Task: estimate the PET-OMAD-S+D3(BJ) (machine-learned potential) result for CuInGeS4 (I-4).
Answer: single-crystal elastic constant C44 36.37 GPa, VRH Poisson's ratio 0.288, longitudinal sound velocity v$_{l}$ (polycrystalline) 4.202 km s⁻¹, transverse acoustic velocity v$_{T}$ in polycrystalline form 2.292 km s⁻¹ and θ$_{D}$ from the mean sound velocity 276.9 K

Q: What does r²SCAN give for V$_{2}$FeRu (No. 123)?
A: The L* is 80, the a* (CIELAB colour) is 1, the b* is -5 and the CIELAB chroma is 5.

Q: What does HSE give for Rb$_{2}$Pb$_{2}$Se$_{3}$ (No. 14)?
A: The calculated VBM–CBM gap is 1.6 eV.

Q: What does HSE give for Cl on S's site next to W on Mo's site in 2H-MoS2 (P63/mmc)?
A: The binding energy of the complex (energy cost of separating the pair) for Fermi energy at the valence band edge is -0.05 eV, the binding energy of the complex (energy cost of separating the pair) for Fermi energy at mid-gap is -0.05 eV, the binding energy of the complex (energy cost of separating the pair) for Fermi energy at the conduction band edge is -0.07 eV and the binding energy of the complex (energy cost of separating the pair) for neutral defects is -0.07 eV.

Task: estimate the r²SCAN+U result for KCoF6 (R-3m).
Answer: energy above the convex hull 0.0 meV per atom and density 3.21 g/cc

Task: estimate the r²SCAN+U result for Ba$_{4}$Mn$_{3}$ScO$_{12}$ (No. 166).
Answer: mean Bader charge on barium atoms 1.61 e, mean Bader charge on manganese atoms 1.96 e, mean Bader charge on scandium atoms 2.09 e and mean Bader charge on oxygen atoms -1.20 e

Task: estimate the r²SCAN with HSE06 band edges result for the point defect Ge$_{\mathrm{Si}}$ in orthorhombic iron disilicide (site 16g at 0.13 0.23 0.45, in the growth that favours it most) (remark: further charges may be stable).
Answer: ΔE$_{f}$(q = 0) with the Fermi energy at the VBM 0.56 eV

Task: estimate the HSE06 + SOC result for electrons as charge carriers in Sc$_{2}$O$_{2}$(SeO$_{3}$) (No. 14).
Answer: S at carrier concentration 1e+18 cm⁻³ and T = 300 K -570 μV/K, S at carrier concentration 1e+19 cm⁻³ and T = 300 K -373 μV/K and S at carrier concentration 1e+20 cm⁻³ and T = 300 K -189 μV/K

Q: What does r²SCAN give for Sc$_{3}$Co$_{2}$In (No. 123)?
A: The stiffness matrix element C$_{11}$ is 166 GPa, the stiffness matrix element C$_{12}$ is 41.9 GPa, the stiffness matrix element C$_{13}$ is 63.2 GPa, the stiffness matrix element C$_{33}$ is 137 GPa, the stiffness matrix element C$_{44}$ is 69.5 GPa and the stiffness matrix element C$_{66}$ is 65.9 GPa.

Task: estimate the DD-RSH-CAM result for C on O's site in Gd2S3-type Y2O3 (Pnma) (site 4c at 0.13 0.25 0.78) (remark: further charges may be stable).
Answer: (-/2-) defect level above the top of the valence band 4.22 eV and (-/2-) defect level below the bottom of the conduction band 1.16 eV

Task: estimate the HSE result for NaTlCa$_{2}$F$_{8}$ (No. 47).
Answer: calculated VBM–CBM gap 4.3 eV

Task: estimate the r²SCAN+rVV10 and r²SCAN result for SnS$_{2}$O$_{6}$F$_{2}$ (No. 14).
Answer: electron Fröhlich coupling constant 6.12, hole polaron coupling constant (Froehlich alpha) 8.26 and average longitudinal optical (LO) phonon energy 36 meV

Task: estimate the PBEsol+DMFT result for MoNiRu (No. 187).
Answer: largest paramagnetic-state d-shell local moment at long times 0.185 μ_B, largest instantaneous d-electron local moment 1.788 μ_B and effective mass enhancement 1.310

Task: estimate the r²SCAN shifted to the HSE06 gap result for Sr3EuZr4O12 (Pm).
Answer: long-wavelength index of refraction 2.04, optical dielectric constant 4.18, n at 589 nm 2.31, long-wavelength birefringence 0.010, birefringence at 589 nm 0.063 and threshold energy for direct absorption of 1 per micrometer 2.07 eV

Task: estimate the r²SCAN result for CaPdGa$_{4}$ (No. 51).
Answer: NN Pd–Ga separation 2.41 angstrom and NN Ca–Pd separation 2.95 angstrom

Q: What does r²SCAN give for Cu$_{6}$AlSn (No. 187)?
A: The ρ × λ (worst axis) is 9.03 ×10⁻¹⁶ Ω m².

Task: estimate the r²SCAN result for HfPd$_{6}$Cu (No. 123).
Answer: ε″ (interband, 3 eV) 19 and ε″ (interband, 5 eV) 7.1

Task: estimate the PET-OMat-S (machine-learned potential) result for Ta$_{4}$CuNiAl$_{4}$ (No. 38).
Answer: Voigt–Reuss–Hill shear modulus 68.08 GPa, Young's modulus (Voigt–Reuss–Hill average) 178.8 GPa, VRH Poisson's ratio 0.313, longitudinal sound velocity v$_{l}$ (polycrystalline) 4.942 km s⁻¹, transverse acoustic velocity v$_{T}$ in polycrystalline form 2.579 km s⁻¹ and θ$_{D}$ from the mean sound velocity 344.7 K

Task: estimate the r²SCAN result for Ti$_{3}$Ni$_{4}$Sb$_{4}$ (No. 121) (at 300 K).
Answer: third- to second-order force ratio F$_{3}$/F$_{2}$ in percent at classical thermal displacements 14, percentage contribution of four-phonon processes to the scattering of heat-carrying phonons 2 and coherence contribution to lattice thermal conductivity in percent 1

Task: estimate the r²SCAN result for Ac$_{2}$MgSnO$_{6}$ (No. 14).
Answer: effective mass of electrons 0.41 m₀

Task: estimate the r²SCAN+rVV10 result for BaGeSe$_{3}$ (No. 12).
Answer: NN Ge–Se separation 2.30 angstrom and NN Ba–Se separation 3.34 angstrom

Task: estimate the HSEsol+SOC result for IrRu$_{3}$ (No. 44).
Answer: calculated VBM–CBM gap 0.0 eV

Q: What does HSE give for In4AlPAs4 (Imm2) (at 3 GPa)?
A: The calculated VBM–CBM gap is 1.2 eV.

Task: estimate the r²SCAN result for CrRh2Ir5 (I4/mmm).
Answer: average volume per atom 14 Å³/atom

Task: estimate the r²SCAN+rVV10 result for BaAg$_{2}$SnAs (No. 107).
Answer: barium 5p occupation number per atom 6.0, occupied Ba 5p band centre relative to E$_{F}$ -13.76 eV, silver 4d occupation number per atom 9.8, occupied Ag 4d band centre relative to E$_{F}$ -5.00 eV, tin 5s occupation number per atom 1.6 and occupied Sn 5s band centre relative to E$_{F}$ -7.53 eV

Task: estimate the r²SCAN result for Mg$_{3}$In$_{5}$Ga$_{3}$ (No. 189).
Answer: indium 5s occupation number per atom 1.3, occupied In 5s band centre relative to E$_{F}$ -5.12 eV, indium 5p occupation number per atom 2.2, occupied In 5p band centre relative to E$_{F}$ -3.16 eV, gallium 4s occupation number per atom 1.3 and occupied Ga 4s band centre relative to E$_{F}$ -6.01 eV

Task: estimate the r²SCAN+rVV10 result for Y$_{2}$SiSe (No. 63).
Answer: density 5.22 g/cc, energy above the convex hull of competing phases 54 meV per atom, cohesive energy of the solid 5.56 eV atom⁻¹ and electronic DOS g(E$_{F}$) 0.39 per eV per atom

Task: estimate the PET-MAD-S 1.6 (machine-learned potential) result for strontium disulfide (SrS$_{2}$) (No. 140).
Answer: average κ$_{L}$ at 300 K 5.169 W/m-K, κ$_{L}$ perpendicular to c at 300 K 5.370 W/m-K, lattice contribution to the c-axis thermal conductivity at 300 K 4.767 W/m-K and isotopically pure lattice thermal conductivity κ$_{pure}$ at 300 K, averaged over x, y and z 5.205 W/m-K

Q: What does r²SCAN+rVV10 shifted to the HSE06 gap give for Cs2Ac2PaS6 (C2/m)?
A: The refractive index at 589 nm normal to the ab plane is 2.00, the refractive index along the b axis at 589 nm is 2.21 and the real part of the refractive index for E ∥ a at 589 nm is 2.23.

Task: estimate the GGA-PBEsol result for ScPtAl (Pnma).
Answer: calculated VBM–CBM gap 0.0 eV

Task: estimate the HSE result for CsRbLi$_{2}$Br$_{4}$ (No. 44) (+2.4% shear strain between [100] and [010]).
Answer: calculated VBM–CBM gap 5.3 eV

Q: What does r²SCAN+rVV10 give for K$_{3}$SbSeS$_{3}$ (No. 161)?
A: The centroid of the K-projected phonon DOS is 111 cm-1, the centroid of the Sb-projected phonon DOS is 160 cm-1, the centroid of the Se-projected phonon DOS is 118 cm-1 and the centroid of the S-projected phonon DOS is 207 cm-1.